Calculated properties

formula  symmetry  theory  remark  result
SrLa2Se4  Pnma  r²SCAN+rVV10 shifted to the HSE06 gap  -  theoretical absorption onset relative to the band gap 0.56 eV; E_onset (direct absorption, α = 10/μm) 3.15 eV; direct optical absorption coefficient α at λ = 589 nm 0.00 per μm; ideal PCE at 0.5 μm absorber thickness (direct transitions only) 6.6 %
β-cesium tin bromide  -  r²SCAN+rVV10 shifted to the HSE06 gap  -  theoretical absorption onset relative to the band gap 0.15 eV; E_onset (direct absorption, α = 10/μm) 2.10 eV; direct optical absorption coefficient α at λ = 589 nm 10 per μm; ideal PCE at 0.5 μm absorber thickness (direct transitions only) 27.3 %
Ag3PO4  R3c  r²SCAN shifted to the HSE06 gap  -  theoretical absorption onset relative to the band gap 0.56 eV; E_onset (direct absorption, α = 10/μm) 4.46 eV; direct optical absorption coefficient α at λ = 589 nm 0.00 per μm; ideal PCE at 0.5 μm absorber thickness (direct transitions only) 9.3 %
VSF3  P21/c  r²SCAN+U shifted to the HSE06 gap  -  theoretical absorption onset relative to the band gap 0.00 eV; E_onset (direct absorption, α = 10/μm) 2.13 eV; direct optical absorption coefficient α at λ = 589 nm 4.3 per μm; ideal PCE at 0.5 μm absorber thickness (direct transitions only) 17.6 %
CuScOTe  P4/nmm  r²SCAN shifted to the HSE06 gap  -  theoretical absorption onset relative to the band gap 0.86 eV; E_onset (direct absorption, α = 10/μm) 2.48 eV; direct optical absorption coefficient α at λ = 589 nm 0.99 per μm; ideal PCE at 0.5 μm absorber thickness (direct transitions only) 12.1 %
KNaSnS3  Cmcm  r²SCAN+rVV10 shifted to the HSE06 gap  -  theoretical absorption onset relative to the band gap 0.31 eV; E_onset (direct absorption, α = 10/μm) 4.11 eV; direct optical absorption coefficient α at λ = 589 nm 0.057 per μm; ideal PCE at 0.5 μm absorber thickness (direct transitions only) 14.5 %
La2CuCoO6  P21/c  r²SCAN+U shifted to the HSE06 gap  -  theoretical absorption onset relative to the band gap 0.55 eV; E_onset (direct absorption, α = 10/μm) 2.17 eV; direct optical absorption coefficient α at λ = 589 nm 0.69 per μm; ideal PCE at 0.5 μm absorber thickness (direct transitions only) 14.1 %
Ag6SeSCl2  P1  r²SCAN shifted to the HSE06 gap  -  theoretical absorption onset relative to the band gap 0.59 eV; E_onset (direct absorption, α = 10/μm) 3.00 eV; direct optical absorption coefficient α at λ = 589 nm 0.00 per μm; ideal PCE at 0.5 μm absorber thickness (direct transitions only) 12.7 %
AgSbTeO6  P-31c  r²SCAN shifted to the HSE06 gap  -  theoretical absorption onset relative to the band gap 0.63 eV; E_onset (direct absorption, α = 10/μm) 4.06 eV; direct optical absorption coefficient α at λ = 589 nm 0.00 per μm; ideal PCE at 0.5 μm absorber thickness (direct transitions only) 8.7 %
Mg4MnSe5  C2/m  r²SCAN shifted to the HSE06 gap  -  theoretical absorption onset relative to the band gap 0.71 eV; E_onset (direct absorption, α = 10/μm) 3.83 eV; direct optical absorption coefficient α at λ = 589 nm 0.00 per μm; ideal PCE at 0.5 μm absorber thickness (direct transitions only) 2.8 %
Cs3Ir2O6  R-3  r²SCAN shifted to the HSE06 gap  -  theoretical absorption onset relative to the band gap 0.01 eV; E_onset (direct absorption, α = 10/μm) 1.23 eV; direct optical absorption coefficient α at λ = 589 nm 12 per μm; ideal PCE at 0.5 μm absorber thickness (direct transitions only) 30.6 %
CrH2Cl6  C2/c  r²SCAN+U+rVV10 shifted to the HSE06 gap  -  theoretical absorption onset relative to the band gap 0.09 eV; E_onset (direct absorption, α = 10/μm) 1.61 eV; ideal PCE at 0.5 μm absorber thickness (direct transitions only) 29.9 %
Cs3TlCa2Br9  P-3m1  r²SCAN+rVV10 shifted to the HSE06 gap  -  theoretical absorption onset relative to the band gap 0.17 eV; E_onset (direct absorption, α = 10/μm) 0.85 eV; direct optical absorption coefficient α at λ = 589 nm 0.12 per μm; ideal PCE at 0.5 μm absorber thickness (direct transitions only) 4.7 %
SrSn4Se6  P1  r²SCAN+rVV10 shifted to the HSE06 gap  -  theoretical absorption onset relative to the band gap 0.29 eV; E_onset (direct absorption, α = 10/μm) 2.04 eV; direct optical absorption coefficient α at λ = 589 nm 13 per μm; ideal PCE at 0.5 μm absorber thickness (direct transitions only) 23.1 %
CsTiBr3  C2/m  r²SCAN+U+rVV10 shifted to the HSE06 gap  -  theoretical absorption onset relative to the band gap 0.33 eV; E_onset (direct absorption, α = 10/μm) 2.76 eV; direct optical absorption coefficient α at λ = 589 nm 0.00 per μm; ideal PCE at 0.5 μm absorber thickness (direct transitions only) 8.2 %
C19H16ClNO  P-1  r²SCAN+rVV10 shifted to the HSE06 gap  -  theoretical absorption onset relative to the band gap 0.12 eV; E_onset (direct absorption, α = 10/μm) 2.86 eV; direct optical absorption coefficient α at λ = 589 nm 0.00 per μm; ideal PCE at 0.5 μm absorber thickness (direct transitions only) 6.3 %
ordered Sb2Se1.5S1.5  P21/m  r²SCAN+rVV10 shifted to the HSE06 gap  -  theoretical absorption onset relative to the band gap 0.15 eV; E_onset (direct absorption, α = 10/μm) 2.17 eV; direct optical absorption coefficient α at λ = 589 nm 7.6 per μm; ideal PCE at 0.5 μm absorber thickness (direct transitions only) 25.3 %
SrCuTiSe3  Cmcm  r²SCAN shifted to the HSE06 gap  -  theoretical absorption onset relative to the band gap 0.32 eV; E_onset (direct absorption, α = 10/μm) 1.76 eV; direct optical absorption coefficient α at λ = 589 nm 13 per μm; ideal PCE at 0.5 μm absorber thickness (direct transitions only) 22.8 %
NiPdNpO6  P-31c  r²SCAN+U shifted to the HSE06 gap  -  theoretical absorption onset relative to the band gap 0.00 eV; E_onset (direct absorption, α = 10/μm) 3.10 eV; direct optical absorption coefficient α at λ = 589 nm 0.00 per μm; ideal PCE at 0.5 μm absorber thickness (direct transitions only) 11.9 %
Rb2CrU3O12  R-3m  r²SCAN+U shifted to the HSE06 gap  -  theoretical absorption onset relative to the band gap 0.09 eV; E_onset (direct absorption, α = 10/μm) 2.33 eV; direct optical absorption coefficient α at λ = 589 nm 0.00 per μm; ideal PCE at 0.5 μm absorber thickness (direct transitions only) 18.2 %
Tl2NbBr6  P21/c  r²SCAN+rVV10 shifted to the HSE06 gap  -  theoretical absorption onset relative to the band gap 0.18 eV; E_onset (direct absorption, α = 10/μm) 1.47 eV; direct optical absorption coefficient α at λ = 589 nm 0.00 per μm; ideal PCE at 0.5 μm absorber thickness (direct transitions only) 13.6 %
AgCd2GaSe4  I-42m  r²SCAN+rVV10 shifted to the HSE06 gap  -  theoretical absorption onset relative to the band gap 0.12 eV; E_onset (direct absorption, α = 10/μm) 2.85 eV; direct optical absorption coefficient α at λ = 589 nm 5.3 per μm; ideal PCE at 0.5 μm absorber thickness (direct transitions only) 28.9 %
Tl3NdPm2Te6  C2/m  r²SCAN+rVV10 shifted to the HSE06 gap  4f levels left out  theoretical absorption onset relative to the band gap 1.29 eV; E_onset (direct absorption, α = 10/μm) 2.77 eV; direct optical absorption coefficient α at λ = 589 nm 0.090 per μm; ideal PCE at 0.5 μm absorber thickness (direct transitions only) 5.8 %
CrTi(PO4)3  P1  r²SCAN+U shifted to the HSE06 gap  -  theoretical absorption onset relative to the band gap 0.04 eV; E_onset (direct absorption, α = 10/μm) 1.33 eV; direct optical absorption coefficient α at λ = 589 nm 31 per μm; ideal PCE at 0.5 μm absorber thickness (direct transitions only) 30.7 %